Calculated properties

| crystal | space group | functional | energy above hull [meV/atom] | cohesive energy [eV/atom] | states at Fermi level [per eV per atom] | unenhanced Sommerfeld coefficient [mJ/(mol K²)] | density [g/cm³] |
|---|---|---|---|---|---|---|---|
| ScCo4Ga8 | I4/mmm | r2SCAN | 56 | 3.78 | 0.59 | 17.9 | 7.81 |